Calculations on Hg₄Cu in I4/mmm with HSE12 yield a volume of the unit cell of 215.4 Å³ and a number of atoms in the cell of 10.
Calculations on ZrTiNb2N4 in Pmm2 with r2SCAN yield a volume of the unit cell (8 atoms) of 85.81 Å³.
With vdW-DF3-opt1, we obtain for silicon diselenide in P4₂/mnm a volume of the unit cell of 126.7 Å³, a number of formula units Z of 2 and a volume per atom of 21.11 Å³.
Calculations on KMnO4 in Pnma with r2SCAN yield a volume of the unit cell (24 atoms) of 375.4 Å³.
With r2SCAN, we obtain for Sr₂PtZn₃ in Cm a volume of the unit cell of 283.8 Å³, a number of atoms in the cell of 12 and a volume per atom of 23.65 Å³.
Calculations on RbFe₂Cl₆ in C2 with r2SCAN+U+rVV10 yield a volume of the unit cell of 1109 Å³ and a number of formula units Z of 4.
Calculations on Na₃Li₂RuO₆ in C2/m with r2SCAN yield a volume of the unit cell of 245.5 Å³ and a number of formula units Z of 2.
With HSE12, we obtain for Au₂Ag₈InSb in C2/m a volume of the unit cell (24 atoms) of 444.7 Å³.
Calculations on cubic cesium manganese fluoride with r2SCAN+U yield a volume of the unit cell (5 atoms) of 81.35 Å³.
Calculations on Ag2CdSiTe4 in I-4 with PBEsol yield a volume of the unit cell (Z = 2) of 488.9 Å³ and a volume per atom of 30.56 Å³.
Calculations on HfOsSi in Ima2 with r2SCAN yield a volume of the unit cell of 559.8 Å³, a number of formula units Z of 12 and a volume per atom of 15.55 Å³.
Calculations on Cu₂GaAlO₄ in P3̄m1 with PW91 yield a volume of the unit cell of 87.24 Å³, a number of formula units Z of 1 and a volume per atom of 10.90 Å³.
Calculations on LaZrPd₆ in P4/mmm with r2SCAN yield a volume of the unit cell (Z = 1) of 138.1 Å³.
Calculations on La₄Ga₂O₉ cuspidine with HSE06 yield a volume of the unit cell (Z = 4) of 976.8 Å³.
With HSE06, we obtain for Cs₄Rb₂SbP in P6̄m2 a volume of the unit cell of 394.3 Å³, a number of formula units Z of 1 and a volume per atom of 49.29 Å³.
With PBEsol, we obtain for silver(II) oxide in P4₂/mmc a volume of the unit cell (Z = 2) of 57.02 Å³ and a volume per atom of 14.25 Å³.
With r2SCAN, we obtain for La₂Pd₄Al₃ in Cmce a volume of the unit cell of 694.4 Å³ and a number of formula units Z of 4.
With r2SCAN+rVV10, we obtain for LaNiCuSi₂ in I4̄m2 a volume of the unit cell (Z = 2) of 164.6 Å³ and a volume per atom of 16.46 Å³.
Calculations on LaPb2 in I41/amd with r2SCAN yield a volume of the unit cell of 405.7 Å³ and a number of formula units Z of 4.
Calculations on Y₁₆Ru₅In₁₄ in P2/m with r2SCAN yield a volume of the unit cell (35 atoms) of 863.5 Å³.
Calculations on LiTeCl₂ in R3̄m with r2SCAN+D4 yield a volume of the unit cell (hexagonal axes) of 596.2 Å³ and a number of atoms in the cell of 24.
With r2SCAN+rVV10, we obtain for KNaPd₂S₄ in P2₁/m a volume of the unit cell of 335.0 Å³, a number of formula units Z of 2 and a volume per atom of 20.94 Å³.
With r2SCAN, we obtain for LaGdFe₂O₆ in Pm a volume of the unit cell (Z = 1) of 124.0 Å³ and a volume per atom of 12.40 Å³.
Calculations on BaMg2Al2 in I4/mmm with r2SCAN yield a volume of the unit cell of 275.5 Å³ and a number of formula units Z of 2.
With HISS, we obtain for SnGe₄Si₇ in P3m1 a volume of the unit cell (12 atoms) of 260.8 Å³ and a volume per atom of 21.73 Å³.
Calculations on PrBiO₃ in P3m1 with r2SCAN yield a volume of the unit cell (5 atoms) of 79.25 Å³.
Calculations on magnesium plumbide in P3̄m1 with PET-MAD-S 1.6 (machine-learned potential) yield a volume of the unit cell of 75.14 Å³ and a number of atoms in the cell of 3.
With rVV10, we obtain for UCuGe in P6̄m2 a volume of the unit cell of 59.55 Å³, a number of atoms in the cell of 3 and a volume per atom of 19.85 Å³.
With r2SCAN+D3, we obtain for Mg(OH)2·H2O in P1 a volume of the unit cell (Z = 2) of 113.4 Å³.
With PBEsol, we obtain for K₆PbGeSe₆ in Cm a volume of the unit cell (28 atoms) of 911.1 Å³.
Calculations on VPd₂ in Immm with r2SCAN+SOC yield a volume of the unit cell of 84.67 Å³, a number of atoms in the cell of 6 and a volume per atom of 14.11 Å³.
Calculations on Gd₂Hf₂O₅S₂ in I4/mmm with r2SCAN yield a volume of the unit cell of 367.6 Å³ and a number of formula units Z of 2.